First-principles data

compound	space group	case	theory	median free path (heat carriers) [nm]	median speed (heat carriers) [km/s]	median lifetime (heat carriers) [ps]
Ti3Ca4O10	Pbca, No. 61	300 K	r2SCAN	3.0	3.1	1.2
PtCa2N2	I4/mmm, No. 139	300 K	r2SCAN	59	2.6	24
Co2O3	Pbca	at 600 K	r2SCAN+U	45	4.9	8.0
omeiite (OsAs2)	Pnnm, No. 58	600 K	r2SCAN	29	2.8	10
FeNiMg30O32	P4/mmm, No. 123	600 K	r2SCAN+U	80	5.9	13
TbSeO3Cl	Pnma, No. 62	300 K	r2SCAN	19	2.2	6.8
ordered PbZr0.2Ti0.8O3	Cmm2, No. 35	300 K	r2SCAN	12	2.5	6.2
Ca2ZnAs2	Cmc21	at 300 K	r2SCAN	21	2.4	8.0
SmKTe2	R-3m, No. 166	300 K	r2SCAN+rVV10	20	1.4	13
SrCaY4S8	R3m	at 300 K	r2SCAN+rVV10	62	2.4	23
PdGeS3	C2/m, No. 12	600 K	r2SCAN+rVV10	33	2.7	9.9
Mn2Ga5	P4/mbm	at 600 K	r2SCAN	3.8	2.0	1.8